Simulation summary

With DFT (r2SCAN), we obtain for tetragonal AuPt9Zr2 (P4/mmm, no. 123) an E_f of -0.76 eV per atom.